r2SCAN+rVV10 gives NaCaScBr₆ (Fdd2) (metal: Na) a reductive stability limit versus sodium metal of 1.21 V, a theoretical Na capacity of the first reduction plateau of 23 mAh/g, an anodic limit vs. Na of 3.60 V and a specific capacity for sodium removal in the first oxidation step of 46 mAh/g.